Calculated properties

* Au5Si (space group Cm): DFT-r2SCAN enthalpy of formation 0.07 eV per atom
* Cs2LiAgF4 (space group I-4): DFT-r2SCAN enthalpy of formation -2.46 eV per atom
* BiKP4O12 (space group P2_1): DFT-r2SCAN enthalpy of formation -2.25 eV per atom
* RuCdPb2O6 (space group C2/m): DFT-r2SCAN enthalpy of formation -1.16 eV per atom
* RbReCl6 (space group C2/c): r²SCAN+rVV10 enthalpy of formation -1.29 eV per atom
* Ge2Sn2SSe3 (space group Pmm2): MACE-MPA-0 (machine-learned potential) enthalpy of formation -0.31 eV per atom
* Fe2B2O5 (space group P-1): r²SCAN+U enthalpy of formation -2.16 eV per atom
* Li5BS4 (space group Pmmn): DFT-r2SCAN enthalpy of formation -1.23 eV per atom
* La2H2Te2SeS (space group Pm): DFT-r2SCAN enthalpy of formation -1.26 eV per atom
* PtCaSr3 (space group Cm): DFT-r2SCAN enthalpy of formation -0.44 eV per atom
* CsGaP2 (space group P-421m): DFT (LDA) enthalpy of formation -0.46 eV per atom
* AlSr2BaO (space group P4/mmm): r²SCAN+rVV10 enthalpy of formation -1.27 eV per atom